Calculated properties

PbAg2S2 in P-3m1 | r2SCAN | frequency of the lowest Γ-point optical mode (negative values denote imaginary frequencies): 41.85 cm-1
Cs2RbTlPd2S4 in Cm | r2SCAN | frequency of the lowest Γ-point optical mode (negative values denote imaginary frequencies): 34.08 cm-1 | average electronic part of the relative permittivity: 6.226 | static refractive index n(0) averaged over directions: 2.495
HfSSe in P3m1 | rVV10 | frequency of the lowest Γ-point optical mode (negative values denote imaginary frequencies): 10.18 cm-1
La2C2N4ClF in Pm | PBEsol | frequency of the lowest Γ-point optical mode (negative values denote imaginary frequencies): 80.77 cm-1 | average electronic part of the relative permittivity: 4.548 | static refractive index n(0) averaged over directions: 2.132
Hf2SSe2Te in P3m1 | LDA | frequency of the lowest Γ-point optical mode (negative values denote imaginary frequencies): 21.63 cm-1
Rb3RhH6 in Fm-3m, under uniaxial strain of -0.8% in the [110] direction | r2SCAN | frequency of the lowest Γ-point optical mode (negative values denote imaginary frequencies): 77.54 cm-1 | average electronic part of the relative permittivity: 3.219 | static refractive index n(0) averaged over directions: 1.794
Cs5AgO2Te in P4/mmm | r2SCAN | frequency of the lowest Γ-point optical mode (negative values denote imaginary frequencies): 34.16 cm-1 | average κL at 300 K: 0.552 W/(m·K) | κL perpendicular to c at 300 K: 0.570 W/(m·K) | c-axis κ_lat at 300 K: 0.516 W/(m·K) | orientation-averaged phonon thermal conductivity at 300 K for isotopically pure material: 0.552 W/(m·K)
Rb2NaCaF6 in Fm-3m, under 6 GPa | HISS | frequency of the lowest Γ-point optical mode (negative values denote imaginary frequencies): -58.64 cm-1
ordered Sn0.2Ge0.2Si0.6 in R3m | PBEsol | frequency of the lowest Γ-point optical mode (negative values denote imaginary frequencies): 47.51 cm-1 | average κL at 300 K: 28.41 W/(m·K) | κL perpendicular to c at 300 K: 34.51 W/(m·K) | orientation-averaged phonon thermal conductivity at 300 K for isotopically pure material: 31.79 W/(m·K)
Au3In in Pm-3m | optB86b-vdW | frequency of the lowest Γ-point optical mode (negative values denote imaginary frequencies): 51.04 cm-1
In2Ga2Sb3As in P3m1 | r2SCAN | frequency of the lowest Γ-point optical mode (negative values denote imaginary frequencies): 31.65 cm-1
CaZrHf2O7 in C2, (001) plane strained biaxially by +2% | HSE06 | frequency of the lowest Γ-point optical mode (negative values denote imaginary frequencies): 68.15 cm-1
KRhSe2 in P-3m1 | PBEsol | frequency of the lowest Γ-point optical mode (negative values denote imaginary frequencies): 96.40 cm-1
ordered BaSe0.25Te0.75 in Cmmm, (001) plane strained biaxially by +0.8% | PBEsol | frequency of the lowest Γ-point optical mode (negative values denote imaginary frequencies): 42.85 cm-1 | average electronic part of the relative permittivity: 6.065 | static refractive index n(0) averaged over directions: 2.463
ZrNbRe2 in P4/mmm, sheared by +1.12% between the [100] and [001] axes | PET-OMAD-S (machine-learned potential) | frequency of the lowest Γ-point optical mode (negative values denote imaginary frequencies): 121.0 cm-1
CdAlSbSe in R3m, -3% biaxial strain in the (0001) plane, other dimensions held | MACE-MPA-0+D3(BJ) (machine-learned potential) | frequency of the lowest Γ-point optical mode (negative values denote imaginary frequencies): 32.47 cm-1
FeAu3 in Pmmn, in the TaAu3 lattice | PBEsol | frequency of the lowest Γ-point optical mode (negative values denote imaginary frequencies): 46.69 cm-1
Ti2V3Ni in R-3m | HSE06 | frequency of the lowest Γ-point optical mode (negative values denote imaginary frequencies): 155.4 cm-1
BaRh6Si4 in P-6m2 | PBEsol | frequency of the lowest Γ-point optical mode (negative values denote imaginary frequencies): 110.7 cm-1 | phonon contribution to the basal-plane electrical resistivity at 300 K: 31.13 μΩ cm | ρph(300 K) along c: 26.62 μΩ cm | electron-phonon coupling strength λ: 0.226 | electronic mean free path at T = 300 K: 8.349 nm
TiRuAl2 in F-43m, under 12 GPa | r2SCAN | frequency of the lowest Γ-point optical mode (negative values denote imaginary frequencies): 226.1 cm-1 | average κL at 300 K: 23.56 W/(m·K) | orientation-averaged phonon thermal conductivity at 300 K for isotopically pure material: 24.68 W/(m·K)
NbRh in P2/m, at 9 GPa | r2SCAN | frequency of the lowest Γ-point optical mode (negative values denote imaginary frequencies): 84.46 cm-1
Cu4UO5 in I4/m | PBEsol | frequency of the lowest Γ-point optical mode (negative values denote imaginary frequencies): -144.8 cm-1
HfO2 in Pca21, -2% uniaxial strain along [010] | PBEsol | frequency of the lowest Γ-point optical mode (negative values denote imaginary frequencies): 126.9 cm-1 | average κL at 300 K: 12.18 W/(m·K) | orientation-averaged phonon thermal conductivity at 300 K for isotopically pure material: 12.22 W/(m·K); vs expt.: unstrained HfO2 (phase not stated): thermal conductivity 1.67 W/(m K) (311 K)
BaPtSn3 in I4mm | r2SCAN | frequency of the lowest Γ-point optical mode (negative values denote imaginary frequencies): 63.79 cm-1
Ti2ZnGa in I4/mmm | PBEsol | frequency of the lowest Γ-point optical mode (negative values denote imaginary frequencies): 172.1 cm-1 | phonon contribution to the basal-plane electrical resistivity at 300 K: 19.09 μΩ cm | ρph(300 K) along c: 51.22 μΩ cm | electron-phonon coupling strength λ: 0.336 | electronic mean free path at T = 300 K: 4.667 nm
RbNbSe3 in Cmc2_1 | SOGGA11 (remark: doubtful: it relaxed to a cell whose proportions differ from the given one's by over 8%) | frequency of the lowest Γ-point optical mode (negative values denote imaginary frequencies): 19.53 cm-1
MgYNO in Pmc21 | SevenNet-0 (machine-learned potential) | frequency of the lowest Γ-point optical mode (negative values denote imaginary frequencies): 98.63 cm-1
AgCuSb in F-43m, (001) plane strained biaxially by -3% | PBEsol | frequency of the lowest Γ-point optical mode (negative values denote imaginary frequencies): 97.51 cm-1
TiMnCoGe in F-43m | PBEsol | frequency of the lowest Γ-point optical mode (negative values denote imaginary frequencies): 237.8 cm-1
YGeNO2 in Imma | PBEsol | frequency of the lowest Γ-point optical mode (negative values denote imaginary frequencies): -54.42 cm-1 | average electronic part of the relative permittivity: 6.241 | static refractive index n(0) averaged over directions: 2.498
NbWAl in Imma | PBEsol | frequency of the lowest Γ-point optical mode (negative values denote imaginary frequencies): 79.22 cm-1 | electron-phonon coupling strength λ: 0.478 | electronic mean free path at T = 300 K: 3.853 nm
Ba2CaO3 in C2/c | r2SCAN+D4 | frequency of the lowest Γ-point optical mode (negative values denote imaginary frequencies): 47.70 cm-1 | average electronic part of the relative permittivity: 3.723 | static refractive index n(0) averaged over directions: 1.929